Calculations on holes in Bi2Si3O9 (P63/m) with HSE06 with spin–orbit coupling yield a Seebeck coefficient (1e+18 cm⁻³ doping, 300 K) of 577 μV/K, a Seebeck coefficient (1e+19 cm⁻³ doping, 300 K) of 380 μV/K, a Seebeck coefficient (1e+20 cm⁻³ doping, 300 K) of 192 μV/K and a Seebeck coefficient (1e+21 cm⁻³ doping, 300 K) of 65 μV/K.